Calculated properties

We ran DFT-r2SCAN on PbSrBr<sub>2</sub>Cl<sub>2</sub> (space group P-4m2, tetragonal) and found that its atomic volume is 31 Å3/atom.
We ran DFT-r2SCAN on Sr7Ir4O19 (space group P-1) and found that its energy offset ΔE to the next same-spin valence band is 0.00 eV.
When the (11-26) surface of TlRb<sub>2</sub>CsAt<sub>4</sub> (space group R-3m, rhombohedral) is calculated with r2SCAN+rVV10, the surface energy is 0.3 J/m².
We ran r2SCAN+U on Pb<sub>3</sub>Cu<sub>3</sub>P<sub>4</sub>O<sub>16</sub> (space group C2/c, monoclinic) and found that its Bader partial charge averaged over Pb sites is 1.55 e, its Bader partial charge averaged over Cu sites is 1.31 e, its Bader partial charge averaged over P sites is 3.86 e and its Bader partial charge averaged over O sites is -1.50 e.
We ran DFT-r2SCAN on the Ba-Ir-Ga compound Ba<sub>6</sub>IrGa (space group Pm, monoclinic) and found that its Fermi-level density of states g(E<sub>F</sub>) in the presence of SOC is 0.78 per eV per atom.
When the (0 1 0) surface of barium yttrium iron oxide Ba<sub>4</sub>Y<sub>2</sub>Fe<sub>2</sub>O<sub>11</sub> (space group Pmc2<sub>1</sub>, orthorhombic) (O-terminated, with 2 O beneath) is calculated with r2SCAN+U, the mean in-plane tensile surface stress is 0.6 N/m.
We ran PET-OMat-S (machine-learned potential) on the strontium iridium indium silicide Sr<sub>2</sub>Ir<sub>2</sub>InSi (space group P4mm, tetragonal) and found that its compression modulus is 45 GPa.
When the zinc hafnium oxide ZnHfO<sub>3</sub> (space group R3c, rhombohedral) is calculated with DFT-PBEsol, the elastic tensor component C<sub>13</sub> is 121.5 GPa, the elastic tensor component C<sub>33</sub> is 247.9 GPa, the elastic tensor component C<sub>44</sub> is 76.49 GPa, the ν (Hill average) is 0.314, the polycrystalline longitudinal sound velocity is 5.780 km s⁻¹ and the aggregate shear-wave velocity V<sub>S</sub> is 3.012 km s⁻¹.
We ran MACE-MPA-0 (machine-learned potential) on LaAsTe (space group P4/nmm) and found that its lowest optical-branch frequency at the BZ center (negative for an imaginary mode) is -180.8 cm^-1.
We ran r2SCAN+rVV10 on CsMgScI6 (space group P312) and found that its electron effective mass for density of states calculations is 5.7 m_e, its effective density of states in the conduction band at 300 K is 3.4e+20 cm^-3, its spacing of the two lowest CBs is 0.08 eV, its hole effective mass is 2.0 m_e, its hole DOS effective mass is 4.6 m_e and its valence-band effective DOS at 300 K is 2.5e+20 cm^-3.
When ScGaSn2 (space group P4/mmm) is calculated with DFT-r2SCAN, the Bader partial charge averaged over Sc sites is 1.45 e, the Bader partial charge averaged over Ga sites is -0.41 e and the Bader partial charge averaged over Sn sites is -0.52 e.
When amorphous In<sub>9</sub>Ge<sub>10</sub>As<sub>29</sub>Se<sub>52</sub> is calculated with r2SCAN+rVV10 (remark: a learned potential made the glass), the material density is 4.68 g/cm^3.
We ran DFT-r2SCAN on the rubidium lithium zinc oxide RbLiZn<sub>3</sub>O<sub>4</sub> (space group Cm, monoclinic) and found that its splitting of the top two valence bands is 0.00 eV.
We ran DFT-r2SCAN on the Sc-Mg-Pt compound Sc<sub>4</sub>Mg<sub>3</sub>Pt (space group P4/mmm, tetragonal) and found that its hyperbolic bandwidth is 0.00 eV and its avg. Im ε<sub>inter</sub> for λ from 800 to 2500 nm is 29.
When GaBaON (space group Pca2<sub>1</sub>, orthorhombic) is calculated with DFT-r2SCAN, the hole effective mass along a is 0.36 m_e, the hole effective mass along c is 2.4 m_e and the effective hole mass parallel to b is 4.8 m_e.
When the silver cadmium indium sulfide AgCd<sub>2</sub>InS<sub>4</sub> (space group Cm, monoclinic) is calculated with r2SCAN+rVV10 and r2SCAN, the Fröhlich polaron constant α of conduction electrons is 0.477, the conduction-band polaron binding energy is 15 meV, the electron polaron mass is 0.15 m_e, the hole Fröhlich coupling constant is 1.32, the hole-polaron binding energy E<sub>b</sub> is 41 meV and the effective longitudinal optical phonon frequency is 31 meV.
We ran DFT-HSE06 on the (0 1 0) surface of Sr<sub>2</sub>PO<sub>3</sub>N (space group Pnma, orthorhombic) (O-terminated, with Sr<sub>2</sub>PON beneath, from the bulk band edges) and found that its valence band maximum below the vacuum level is 5.6 eV.
When the Mg-Pd-Sn compound Mg<sub>2</sub>Pd<sub>3</sub>Sn (space group R-3m, rhombohedral) is calculated with DFT-r2SCAN, the absorptive part of the interband relative permittivity at 0.5 eV is 73, the absorptive part of the interband relative permittivity at 0.75 eV is 61, the absorptive part of the interband relative permittivity at 1 eV is 43, the absorptive part of the interband relative permittivity at 1.25 eV is 42, the absorptive part of the interband relative permittivity at 1.5 eV is 29 and the absorptive part of the interband relative permittivity at 2 eV is 16.
We ran DFT-r2SCAN on the hafnium zirconium selenide HfZr<sub>2</sub>Se<sub>4</sub> (space group C2/m, monoclinic) and found that its mean Hf Bader volume is 14.1 Å³, its mean Zr Bader volume is 15.3 Å³ and its mean Se Bader volume is 28.3 Å³.
We ran DFT-HSE06 on a S atom occupying an O lattice site (SO) in Te<sub>3</sub>SeO<sub>8</sub> (space group P-1, triclinic) (site 2i at 0.32 0.36 0.07) (remark: further charges may be stable) and found that its transition level (4+/3+) above E<sub>v</sub> is 1.16 eV, its transition level (4+/3+) below E<sub>c</sub> is 2.81 eV, its transition level (3+/0) above E<sub>v</sub> is 1.25 eV, its transition level (3+/0) below E<sub>c</sub> is 2.71 eV, its transition level (0/2−) above E<sub>v</sub> is 2.64 eV and its transition level (0/2−) below E<sub>c</sub> is 1.32 eV.
We ran r2SCAN+rVV10 on CsH<sub>3</sub>Se<sub>2</sub>O<sub>6</sub> (space group P1, triclinic) and found that its compression modulus is 23 GPa.
When SiO2 (space group C2221) is calculated with DFT-r2SCAN (remark: signs depend on the cell's orientation), the nonlinear optical coefficient d<sub>14</sub> is -0.17 pm/V.
When ordered In₀.₅Ga₀.₅AlO₃ (space group C2/c) is calculated with DD-r2SCANH with spin-orbit coupling, the calculated band gap is 5.1 eV.
We ran DFT-r2SCAN on CuHg2GaS4 (space group I-4) and found that its m<sub>e</sub>* is 0.06 m_e.
When p-type transport in strontium scandium sulfide SrSc<sub>2</sub>S<sub>4</sub> (space group Pnma, orthorhombic) is calculated with HSE06 + SOC, the peak τ-scaled power factor σS²/τ at 300 K is 4.9 ×10¹⁰ W/(m K² s), the peak τ-scaled power factor σS²/τ at 600 K is 15 ×10¹⁰ W/(m K² s) and the peak τ-scaled power factor σS²/τ at 900 K is 27 ×10¹⁰ W/(m K² s).
When Pm-3m ZrIr3(110) on Pm-3m SrTiO3(100), fit 4 is calculated with r2SCAN+rVV10 (remark: this method failed a lab check: work of separation), the separation work is 2.19 J/m².
We ran r2SCAN+rVV10 shifted to the HSE06 gap on haydeeite (Cu<sub>3</sub>MgO<sub>6</sub>H<sub>6</sub>Cl<sub>2</sub>) and found that its RI (long-wavelength limit) is 1.74, its ε<sub>∞</sub> is 3.01, its RI at 589 nm is 1.76, its optical birefringence (λ → ∞) is 0.005, its birefringence at 589 nm is 0.002 and its constringence is 36.
When the magnesium zinc oxide Mg<sub>15</sub>ZnO<sub>16</sub> (space group P4/mmm, tetragonal) is calculated with DFT-r2SCAN, the ε<sub>∞</sub> is 3.08, the ionic contribution to the dielectric constant is 7.25, the index of refraction (n) is 1.76, the optical birefringence is 0.000, the sub-bandgap reflectance is 0.075 and the clamped-ion polarisability is 29.2 Å³ per formula unit.
We ran DFT-r2SCAN on the Zr-Fe-Zn compound ZrFe<sub>4</sub>Zn (space group F-43m, cubic) and found that its G is 50 GPa.
We ran DFT-r2SCAN on ordered K₀.₅Rb₁.₅ZnSe₂ (space group Cm) and found that its max. Γ phonon freq. (computed cell) is 218.3 cm^-1 and its enthalpy of mixing ΔH<sub>mix</sub> from the Ibam end members K<sub>2</sub>ZnSe<sub>2</sub> and Rb<sub>2</sub>ZnSe<sub>2</sub> is 2.836 meV per atom.
We ran DFT-HSE06 on the strontium magnesium indium germanide SrMg<sub>2</sub>InGe (space group I4mm, tetragonal) and found that its mean density of states in a window of roughly ±0.2 eV centred on E<sub>F</sub> is 0.208 states/eV per atom.
We ran DFT-r2SCAN on Sc<sub>4</sub>AsPSe<sub>2</sub> (space group P2/m, monoclinic) and found that its G is 61.2 GPa, its elastic modulus is 150 GPa, its lateral contraction ratio ν is 0.22, its D<sub>calc</sub> is 4.59 g/cm^3, its K is 90.5 GPa and its universal anisotropy index (5G_V/G<sub>R</sub> + K<sub>V</sub>/K<sub>R</sub> − 6) is 0.39.